{"compound": "BaNb2O3(PO4)2", "space_group": "R-3m", "method": "r2SCAN", "electric field gradient (EFG) V_zz at barium nuclei [×10²¹ V/m²]": -2.06, "quadrupole asymmetry parameter for barium": 0.00, "magnitude of the Ba quadrupole coupling constant [MHz]": 11.8, "highest nuclear quadrupole resonance frequency of barium [MHz]": 5.88, "electric field gradient (EFG) V_zz at niobium nuclei [×10²¹ V/m²]": -2.84, "quadrupole asymmetry parameter for niobium": 0.00}
{"compound": "Hg2ReF6", "space_group": "P-31m", "method": "r2SCAN+rVV10", "electric field gradient (EFG) V_zz at rhenium nuclei [×10²¹ V/m²]": -25.9, "quadrupole asymmetry parameter for rhenium": 0.03, "magnitude of the Re quadrupole coupling constant [MHz]": 1216, "highest nuclear quadrupole resonance frequency of rhenium [MHz]": 365, "electric field gradient (EFG) V_zz at fluorine nuclei [×10²¹ V/m²]": 10.9, "quadrupole asymmetry parameter for fluorine": 0.02}